When ScAgS2 [P3m1] is calculated with DFT-PBEsol, the cell volume V is 80.21 Å³ and the number of atoms in the cell is 4. We ran SG4 on Ti3Mo3C4N2 [P4mm] and found that its volume of the unit cell (Z = 1) is 117.9 Å³.